{"compound": "Cd8S3SeTe4", "space_group": "C2", "system": "on the lattice of Hg8SeS3Te4", "method": "DFT-r2SCAN", "nearest-neighbor distance averaged over all atoms [Å]": 2.653, "average of the 4 shortest interatomic distances from the Cd site [Å]": 2.727}
{"compound": "Ag2Ca3Zn", "space_group": "P4/mmm", "system": "(101) face, 13.8 Å film", "method": "DFT-r2SCAN", "nearest-neighbor distance averaged over all atoms [Å]": 3.090, "film thickness (nucleus to nucleus) [Å]": 12.53, "closest atom–atom distance [Å]": 2.917}
{"compound": "KNiO6I", "space_group": "P312", "system": "+2.4% uniaxial strain along [0001], other dimensions held", "method": "DFT-HSE06", "nearest-neighbor distance averaged over all atoms [Å]": 1.969, "shortest O–X distance (X in the first shell) [Å]": 1.865, "maximum distance from O to its first-shell neighbors [Å]": 1.872}
{"compound": "CsBrF6", "space_group": "R-3m", "system": "on the lattice of CsClF6", "method": "DFT-HSE06", "nearest-neighbor distance averaged over all atoms [Å]": 2.038, "average of the 6 shortest interatomic distances from the Br site [Å]": 1.862}
{"compound": "AlGeO5Y", "space_group": "Pbam", "system": "+1.12% shear strain between [100] and [001]", "method": "DFT-r2SCAN", "nearest-neighbor distance averaged over all atoms [Å]": 1.888, "shortest Ge–X distance (X in the first shell) [Å]": 1.758, "maximum distance from Ge to its first-shell neighbors [Å]": 1.911}
{"compound": "Br3CaK", "space_group": "R-3", "system": "(11-20) face, 7.6 Å film", "method": "DFT-HSE06", "nearest-neighbor distance averaged over all atoms [Å]": 2.913, "film thickness (nucleus to nucleus) [Å]": 6.684, "closest atom–atom distance [Å]": 2.788}
{"compound": "AsNi2Sn", "space_group": "Pmmn", "system": "(001) face, 19.5 Å film", "method": "DFT-r2SCAN", "nearest-neighbor distance averaged over all atoms [Å]": 2.423, "film thickness (nucleus to nucleus) [Å]": 18.33, "closest atom–atom distance [Å]": 2.311}
{"compound": "As3LiO8", "space_group": "C2/m", "system": "+3% biaxial strain in the (001) plane, other dimensions held", "method": "DFT-r2SCAN", "nearest-neighbor distance averaged over all atoms [Å]": 1.735, "shortest O–X distance (X in the first shell) [Å]": 1.625, "maximum distance from O to its first-shell neighbors [Å]": 1.875}